Computed values

Q: What does PBEsol+DMFT give for rhombohedral Mn₆NO [R3̄, rhombohedral] (remark: not the ground state)?
A: The electronic heat capacity coefficient γ is 95.92 mJ/(mol K²).

Q: What does PBEsol+DMFT give for monoclinic Nb₂V₂N₅ [Cm, monoclinic]?
A: The electronic heat capacity coefficient γ is 11.880 mJ/(mol K²).

Q: What does PBEsol+DMFT give for orthorhombic LiAgCu₄Ga₂S₈ [Amm2, orthorhombic] (biaxially strained by +1% in the (010) plane)?
A: The electronic heat capacity coefficient γ is 22.94 mJ/(mol K²).

Q: What does PBEsol+DMFT give for cubic Nb₆InSn [Pm3̄, cubic] (uniaxial strain ∥ [001]: +1%)?
A: The electronic heat capacity coefficient γ is 39.928 mJ/(mol K²).

Task: estimate the PBEsol+DMFT result for WCo3Al2 [P4/mmm].
Answer: electronic heat capacity coefficient γ 7.416 mJ/(mol K²)

Q: What does PBEsol+DMFT give for WNi3 [I4/mmm]?
A: The electronic heat capacity coefficient γ is 8.440 mJ/(mol K²).

Task: estimate the PBEsol+DMFT result for tetragonal Pd₂AuIn [P4/mmm, tetragonal].
Answer: electronic heat capacity coefficient γ 1.704 mJ/(mol K²)

Q: What does PBEsol+DMFT give for hexagonal TaVB₄ [P6/mmm, hexagonal] ((1+1) SL)?
A: The electronic heat capacity coefficient γ is 6.972 mJ/(mol K²).

Q: What does PBEsol+DMFT give for orthorhombic TiW₂AgAl₅ [Fmm2, orthorhombic]?
A: The electronic heat capacity coefficient γ is 16.200 mJ/(mol K²).

Q: What does PBEsol+DMFT give for cubic CoIn₄ [Im3̄m, cubic]?
A: The electronic heat capacity coefficient γ is 14.505 mJ/(mol K²).

Q: What does PBEsol+DMFT give for a sheet of rhombohedral Zr₃NbSe₈ [R3̄m, rhombohedral] (layer count 1)?
A: The electronic heat capacity coefficient γ is 17.46 mJ/(mol K²).

Task: estimate the PBEsol+DMFT result for Ta2NiSi2 [C2/m].
Answer: electronic heat capacity coefficient γ 1.765 mJ/(mol K²)

Q: What does PBEsol+DMFT give for TiNb2Ge [Cmcm]?
A: The electronic heat capacity coefficient γ is 8.180 mJ/(mol K²).

Task: estimate the PBEsol+DMFT result for tetragonal VWO₄ [I4₁md, tetragonal].
Answer: electronic heat capacity coefficient γ 9.966 mJ/(mol K²)

Q: What does PBEsol+DMFT give for Y3ZrTi2N6 [C2/m]?
A: The electronic heat capacity coefficient γ is 10.57 mJ/(mol K²).

Task: estimate the PBEsol+DMFT result for rhombohedral Hf₂TaMn₃ [R3̄m, rhombohedral].
Answer: electronic heat capacity coefficient γ 48.828 mJ/(mol K²)

Task: estimate the PBEsol+DMFT result for tetragonal Co₂CuIn₂ [I4/mmm, tetragonal] (uniaxial strain ∥ [100]: -1.2%).
Answer: electronic heat capacity coefficient γ 88.30 mJ/(mol K²)

Q: What does PBEsol+DMFT give for a (010)-oriented orthorhombic PtPd₅GeSi₂ surface [Amm2, orthorhombic] (t_film = 11.2 Å)?
A: The electronic heat capacity coefficient γ is 5.076 mJ/(mol K²).

Q: What does PBEsol+DMFT give for tetragonal BaNiSi [P4/nmm, tetragonal]?
A: The electronic heat capacity coefficient γ is 4.794 mJ/(mol K²).

Task: estimate the PBEsol+DMFT result for a (101)-oriented tetragonal TbTi₂Ga₄ surface [I4/mmm, tetragonal] (t_film = 12.6 Å).
Answer: electronic heat capacity coefficient γ 18.312 mJ/(mol K²)

Task: estimate the PBEsol+DMFT result for monoclinic TiMoS₄ [Pm, monoclinic].
Answer: electronic heat capacity coefficient γ 10.476 mJ/(mol K²)

Q: What does PBEsol+DMFT give for orthorhombic DyTi₂InGa₃ [Fmm2, orthorhombic] ([001], [010] shear strain component = +5.4%)?
A: The electronic heat capacity coefficient γ is 14.231 mJ/(mol K²).

Task: estimate the PBEsol+DMFT result for cubic Sc₂Ni₂S₇ [Fd3̄m, cubic].
Answer: electronic heat capacity coefficient γ 10.11 mJ/(mol K²)

Q: What does PBEsol+DMFT give for orthorhombic NiPtCuAl₃ [Pmm2, orthorhombic]?
A: The electronic heat capacity coefficient γ is 8.652 mJ/(mol K²).